Ni2ZrAl (Fm-3m) by isotropic Eliashberg theory in r²SCAN -> isotropic Migdal–Eliashberg critical temperature 6.3 K
ScNb₄C₄H (No. 87) by isotropic Eliashberg theory in PBEsol -> isotropic Migdal–Eliashberg critical temperature 7.3 K
yttrium niobium carbide Y₂NbC₂ (No. 164), spin-orbit: if heavy by isotropic Eliashberg theory in r²SCAN -> isotropic Migdal–Eliashberg critical temperature 0.3 K